First-principles data

Q: What does r²SCAN+U give for VO(SeO3) in P21/c?
A: The G is 34 GPa and the elastic modulus is 87 GPa.

Q: What does r²SCAN give for orthorhombic Mo2N (dimolybdenum nitride) in Pmmn?
A: The G is 114 GPa, the elastic modulus is 305 GPa, the lateral contraction ratio ν is 0.34, the density is 9.53 g/cc, the incompressibility K is 321 GPa and the universal anisotropic index is 4.1.
Measurements on Mo2N (fcc, Fm-3m) find a Young's modulus of 401 GPa (film, nanoindentation) and a density of 9.46 g/cm³. Measurements on Mo2N (phase not stated) find a bulk modulus of 301 GPa.

Q: What does r²SCAN give for orthorhombic Nd3Si2O8Cl in Pnma?
A: The G is 51.8 GPa, the elastic modulus is 136 GPa, the lateral contraction ratio ν is 0.31, the density is 5.27 g/cc, the incompressibility K is 118 GPa and the universal anisotropic index is 1.2.

Q: What does r²SCAN give for tetragonal Ti2Pd3Cu in P4mm?
A: The G is 57.6 GPa, the elastic modulus is 156 GPa, the lateral contraction ratio ν is 0.35, the density is 8.99 g/cc, the incompressibility K is 174 GPa and the universal anisotropic index is 2.6.

Task: estimate the r²SCAN result for tetragonal Y2AgAl8 in P4/mmm.
Answer: G 52.5 GPa, elastic modulus 129 GPa, lateral contraction ratio ν 0.23, density 3.98 g/cc, incompressibility K 79.6 GPa and universal anisotropic index 0.20

Task: estimate the r²SCAN result for tetragonal TaRhZn2 in P4mm.
Answer: G 70.4 GPa, elastic modulus 184 GPa, lateral contraction ratio ν 0.31, density 11.7 g/cc, incompressibility K 157 GPa and universal anisotropic index 1.0

Task: estimate the r²SCAN+rVV10 result for monoclinic Ta2NiTe6 in C2/m.
Answer: G 12.2 GPa, elastic modulus 32.6 GPa, lateral contraction ratio ν 0.33, density 8.07 g/cc, incompressibility K 28.0 GPa and universal anisotropic index 12

Task: estimate the r²SCAN result for rhombohedral La4Mg3Sn in R-3m.
Answer: G 20.0 GPa, elastic modulus 51.1 GPa, lateral contraction ratio ν 0.28, density 4.96 g/cc, incompressibility K 38.3 GPa and universal anisotropic index 2.6

Task: estimate the r²SCAN result for NiTi2N3 in C2/m.
Answer: G 64 GPa and elastic modulus 175 GPa

Task: estimate the r²SCAN result for tetragonal Y2Pt4ZnSi3 in P-4m2.
Answer: G 34.0 GPa, elastic modulus 95.3 GPa, lateral contraction ratio ν 0.40, density 10.6 g/cc, incompressibility K 158 GPa and universal anisotropic index 4.6

Task: estimate the r²SCAN result for orthorhombic InS (indium monosulfide) in Pnnm.
Answer: G 19 GPa and elastic modulus 47 GPa

Q: What does r²SCAN give for tetragonal SbBO4 in I41/amd?
A: The G is 139 GPa, the elastic modulus is 350 GPa, the lateral contraction ratio ν is 0.26, the density is 6.06 g/cc, the incompressibility K is 233 GPa and the universal anisotropic index is 1.0.

Q: What does r²SCAN give for hexagonal MgPd2Al3 in P6/mmm?
A: The G is 58.9 GPa, the elastic modulus is 151 GPa, the lateral contraction ratio ν is 0.28, the density is 5.24 g/cc, the incompressibility K is 115 GPa and the universal anisotropic index is 0.09.

Task: estimate the r²SCAN result for tetragonal TiTa2Rh9 in P4/mmm.
Answer: G 159 GPa, elastic modulus 399 GPa, lateral contraction ratio ν 0.26, density 13 g/cc, incompressibility K 274 GPa and universal anisotropic index 0.35

Task: estimate the r²SCAN+rVV10 result for tetragonal Tl4PbTe3 in I4/mcm.
Answer: G 18 GPa and elastic modulus 46 GPa

Q: What does r²SCAN give for orthorhombic ZrRu6Ga5 in Cmmm?
A: The G is 98.4 GPa, the elastic modulus is 256 GPa, the lateral contraction ratio ν is 0.30, the density is 10.3 g/cc, the incompressibility K is 216 GPa and the universal anisotropic index is 0.08.